First-principles data

r2SCAN+rVV10 run on rhombohedral Sr2RhAl (space group R3m, rhombohedral) finished: V/N = 32.8 Å3/atom